Simulation summary

Calculations on LiPbTiF₆ (Cc) with r2SCAN+U shifted to the HSE06 gap yield a refractive index extrapolated to infinite wavelength of 1.59, a high-frequency dielectric constant ε_∞ of 2.54, a refractive index at a wavelength of 589 nm of 1.61, a zero-frequency electronic birefringence Δn(0) of 0.013, a birefringence at a wavelength of 589 nm of 0.014 and a constringence of 44. With r2SCAN, we obtain for AgPt₂S₃ (P3̄m1) a nearest-neighbour Pt–S distance of 2.33 Å and a nearest-neighbour Ag–Pt distance of 2.82 Å. With GW (G₀W₀@r2SCAN), we obtain for K₃SiF₇ (P4/mbm) a calculated E_g of 11.06 eV. With r2SCAN+rVV10, we obtain for 1T-CrTe2 (P-3m1) a mean atomic volume of 26.1 Å³/atom. Calculations on CuAlOSe (P4/nmm) with r2SCAN yield a Bader partial charge averaged over Cu sites of 0.35 e, a Bader partial charge averaged over Al sites of 2.37 e, a Bader partial charge averaged over O sites of -1.77 e and a Bader partial charge averaged over Se sites of -0.95 e. With r2SCAN+U+rVV10, we obtain for Mn₂PdO₆ (P3̄1m) (600 K) a cubic anharmonic force as a percentage of the harmonic force at classical thermal displacements of 18, a percentage share of four-phonon interactions in the scattering of heat-conducting phonons of 7 and a tunnelling contribution as a percentage of thermal conductivity of 1. Calculations on ScFeNiP2 (I-4m2) with r2SCAN + spin-orbit coupling yield a spin magnetization μ₀M of 0.29 T. With r2SCAN+U, we obtain for Ag2NiO2 (R-3m) a centroid of the Ag-projected phonon DOS of 110 1/cm, a centroid of the Ni-projected phonon DOS of 256 1/cm and a centroid of the O-projected phonon DOS of 306 1/cm. Calculations on BaRuGe (P4/nmm) with r2SCAN+rVV10 yield a heat of formation of -0.50 eV per atom. Calculations on Tl₃InBr₄ (I4/mmm) with r2SCAN+rVV10 yield a m* of holes parallel to the (001) plane of 0.32 m₀ and a hole eff. mass (c direction) of 0.51 m₀. With HSE06, we obtain for Ca₂GaTcO₆ (P2₁/c) a calculated E_g (direct) of 1.39 eV. With r2SCAN, we obtain for NbPtGa₂ (P4/mmm) a magnitude of C_Q(Ga) of 31.0 MHz and a highest ν_NQR(Ga) of 15.9 MHz.